Within r2SCAN meta-GGA, rock-salt titanium nitride [Fm-3m] is found to have a unit cell volume of 75.76 Å³ and a number of atoms in the cell of 8.
Sn4S4Se3Te [P3m1] was studied in DFT-LDA, where its unit cell volume equals 284.6 Å³ and its number of formula units Z equals 1.
Within r²SCAN0, BaNiF4 (barium nickel fluoride) [Cmc21] is found to have a unit cell volume of 345.4 Å³ and a number of atoms in the cell of 24.
W2CoIrNi2Si6 [Fmm2] was studied in SG4, where its unit cell volume equals 682.6 Å³ and its number of formula units Z equals 4.